Computed values

Crystal & Space group & Functional & Result \\
\hline
GaAl₂PN₂ & P3m1 & DFT (LDA) & cell volume V (6 atoms) 78.23 Å³ \\
body-centered cubic Tl & - & DFT-PBE & cell volume V (2 atoms) 62.68 Å³ \\
Pd₃Zn & I4/mmm & PET-OMAD-S (machine-learned potential) & cell volume V (Z = 2) 113.5 Å³; volume per atom 14.18 Å³ \\
Li₅RuO₄ & C2/m & DFT-r2SCAN & cell volume V (20 atoms) 199.5 Å³; volume per atom 9.975 Å³ \\
TiTaNbC3 & P3m1 & MACE-MPA-0 (machine-learned potential) & cell volume V 65.52 Å³; number of formula units Z 1; volume per atom 10.92 Å³ \\
Ti₂Ga₅ & P4/mbm & DFT-r2SCAN & cell volume V (Z = 2) 230.3 Å³ \\
CuZnScO3 & P3m1 & rev-vdW-DF2 & cell volume V (6 atoms) 65.18 Å³ \\
CsK₃Ta₂Cl₁₂ & P4̄m2 & PET-OMat-S (machine-learned potential) & cell volume V 539.7 Å³; number of atoms in the cell 18 \\
Rh2Al3 & I4/mmm & DFT-r2SCAN & cell volume V 136.9 Å³; number of formula units Z 2 \\
Rb6PAs & P-6m2 & PET-OMat-S (machine-learned potential) & cell volume V (8 atoms) 349.7 Å³ \\
Ga₃P₂As & Imm2 & PET-MAD-S 1.6 (machine-learned potential) & cell volume V 252.6 Å³; number of formula units Z 2 \\
Th3Si2 & P4/mbm & DFT-r2SCAN & cell volume V (Z = 2) 257.2 Å³; volume per atom 25.72 Å³ \\
Ni₂Cu₂Sn & I4mm & DFT-HSE06 & cell volume V (Z = 2) 131.2 Å³ \\
MgRu₂B₂ & P4/mbm & HSE03 & cell volume V 104.7 Å³; number of atoms in the cell 10; volume per atom 10.47 Å³ \\
BaLuCuCoO₅ & P4mm & DFT-r2SCAN & cell volume V 112.4 Å³; number of formula units Z 1; volume per atom 12.49 Å³ \\
Fe₃O₂F₄ & P4₂/mnm & DFT-r2SCAN & cell volume V (18 atoms) 199.3 Å³ \\